non-crystalline (Al2O3)0.62(Y2O3)0.31(La2O3)0.07
functional: r2SCAN+rVV10
remark: a learned potential made the glass
average Born effective charge of Al: 2.70 e
average Born effective charge of La: 3.93 e
average Born effective charge of O: -2.05 e
average Born effective charge of Y: 3.63 e

non-crystalline Sb50Se50 (at.%)
functional: r2SCAN+rVV10
remark: a learned potential made the glass
average Born effective charge of Sb: 2.30 e
average Born effective charge of Se: -2.30 e

non-crystalline (La2O3)0.429(TiO2)0.5(SiO2)0.071
functional: r2SCAN+rVV10
remark: a learned potential made the glass
average Born effective charge of La: 4.22 e
average Born effective charge of O: -2.49 e
average Born effective charge of Si: 3.33 e
average Born effective charge of Ti: 4.33 e

non-crystalline Si60H27N13 (1.966 g/cm3)
functional: r2SCAN+rVV10
remark: a learned potential made the glass
average Born effective charge of H: -0.45 e
average Born effective charge of N: -2.81 e
average Born effective charge of Si: 0.80 e

non-crystalline (ZrO2)0.743(TiO2)0.147(Al2O3)0.047(HfO2)0.063
functional: r2SCAN+rVV10
remark: a learned potential made the glass
average Born effective charge of Al: 3.12 e
average Born effective charge of Hf: 5.17 e
average Born effective charge of O: -2.55 e
average Born effective charge of Ti: 4.88 e
average Born effective charge of Zr: 5.22 e

amorphous In40Sn34Si26 oxide
functional: r2SCAN+rVV10
remark: a learned potential made the glass
average Born effective charge of In: 3.31 e
average Born effective charge of O: -1.97 e
average Born effective charge of Si: 3.33 e
average Born effective charge of Sn: 4.00 e

amorphous Zn53Sn47 oxide
functional: r2SCAN+rVV10
remark: a learned potential made the glass
average Born effective charge of O: -2.07 e
average Born effective charge of Sn: 4.00 e
average Born effective charge of Zn: 2.19 e

amorphous Ge20Te50Se25S5
functional: r2SCAN+rVV10
remark: a learned potential made the glass
average Born effective charge of Ge: 2.52 e
average Born effective charge of S: -1.91 e
average Born effective charge of Se: -1.44 e
average Born effective charge of Te: -0.11 e